DFT results

Calculations on AlB2-type MgB2 (P6/mmm) with PBEsol yield a lattice parameter a of 3.062 Å, a length of lattice vector c of 3.504 Å, a density of 2.681 g/cm³, a mean nearest-neighbour distance of 2.008 Å and an average distance from Mg to its 12 nearest neighbors of 2.489 Å. In experiments on MgB2 (P6/mmm), a = 3.085, c = 3.521 Å (polycrystal, 298 K, sintered 660 C 48 h, XRD Rietveld refinement) and the density is 2.57 g/cm³.
Calculations on interstitial barium in barium tetragermanate-type BaSi<sub>4</sub>O<sub>9</sub> (P321) with r2SCAN with HSE06 band edges (remark: further charges may be stable) yield a no. of unpaired electrons for defect charge +2 of 0.00, a no. of unpaired electrons for defect charge +1 of 1 and a no. of unpaired electrons for defect charge 0 of 0.00.
Calculations on intermetallic CrPd<sub>9</sub>In<sub>2</sub> (P4/mmm) with r2SCAN yield a 5p orbital population per In atom (occupied states) of 1.9 and an occupied In 5p band center relative to the Fermi level of -3.69 eV.
With r2SCAN, we obtain for ordered ZrTa<sub>0.5</sub>Nb<sub>0.5</sub>Ge (Immm) a room-temperature resistivity of 18.0 uOhm cm.
With N12, we obtain for SrMg<sub>2</sub>H<sub>6</sub> (strontium magnesium hydride) (P4/mmm) (pressure: 12 GPa) a softest optical mode frequency at q = 0 (negative if unstable) of 194.4 cm⁻¹, an average ε<sub>∞</sub> of 3.801, a n<sub>∞</sub> (orientational average) of 1.950 and a birefringence (n<sub>e</sub> − n<sub>o</sub>) of -0.147.
With r2SCAN+rVV10, we obtain for CuAlTeSe (P2221) a density of 5.12 g/cm³, a decomposition energy (negative if stable) of 35 meV/atom and a cohesive energy of 3.79 eV/atom.
Calculations on intermetallic MnPtZn<sub>4</sub> (Cmmm) with r2SCAN yield a computed SOC-corrected band gap of 0.00 eV.
Calculations on ordered Ga<sub>0.75</sub>Al<sub>0.25</sub>P (I-42m) with r2SCAN yield a modulus of elasticity in shear of 56 GPa and an E-modulus of 139 GPa.
Calculations on Sr3CaAg6In2 (Pm) with r2SCAN yield a ΔH<sub>f</sub> of -0.34 eV/atom.
Calculations on intermetallic Hf<sub>8</sub>VMo (P2<sub>1</sub>/m) (superlattice, 2/2 stacking) with PBEsol+DMFT yield a computed electronic band gap of 0.00 eV.
With r2SCAN, we obtain for Mg<sub>3</sub>ReH<sub>7</sub> (magnesium rhenium hydride) (P6<sub>3</sub>/mmc) a V<sub>zz</sub> at the Re nucleus of 5.72 ×10²¹ V/m², an electric field gradient asymmetry η at the rhenium nucleus of 0.00, a magnitude of the Re quadrupole coupling constant of 268 MHz and a highest-frequency Re NQR line of 80.5 MHz.
With r2SCAN, we obtain for the intermetallic YCu<sub>4</sub>Al<sub>8</sub> (100) surface (I4/mmm) (alt. termination) a surface energy γ of 1.18 J m⁻².
With r2SCAN, we obtain for the crystalline Sc<sub>3</sub>Hf–HfO<sub>2</sub> interface, with 7 O/nm² at the interface (remark: a learned potential made the glass; this method failed its lab check) an eWF of 3.427 eV.
Calculations on hole transport in beta-lead dioxide with r2SCAN + spin-orbit coupling (remark: The undoped crystal's own electrons and holes change the coefficient by 10 μV/K or more up to 10²⁰ per cm³ at 300 K, up to 10²¹ at 600 K and up to 10²¹ at 900 K, and the second set's often at heavier doping and lower temperature too. Those values, of which some even have their sign reversed, hang on the overlap, and on giving electrons and holes the same relaxation time. r2SCAN can close a real gap) yield a Seebeck coefficient at 300 K and a carrier concentration of 1e+18 cm⁻³ of -24 μV K⁻¹, a Seebeck coefficient at 300 K and a carrier concentration of 1e+19 cm⁻³ of -19 μV K⁻¹, a Seebeck coefficient at 300 K and a carrier concentration of 1e+20 cm⁻³ of 26 μV K⁻¹ and a Seebeck coefficient at 300 K and a carrier concentration of 1e+21 cm⁻³ of 80 μV K⁻¹.
Calculations on the KNdS<sub>2</sub>(10-14)/Ca<sub>4</sub>P<sub>2</sub>O(110) heterojunction with r2SCAN+rVV10 with HSE06 band edges (remark: 4f levels left out) yield a valence band offset ΔE<sub>v</sub> (positive if lower in Ca<sub>4</sub>P<sub>2</sub>O) of -2.13 eV and a conduction band offset ΔE<sub>c</sub> (positive if lower in Ca<sub>4</sub>P<sub>2</sub>O) of -1.10 eV.
Calculations on Mn2Hg5 (P4/mbm) with r2SCAN + spin-orbit coupling yield a magnetic anisotropy energy density of -3.99 MJ/m³ and a magnetic anisotropy ΔE of -1.8 meV per magnetic atom.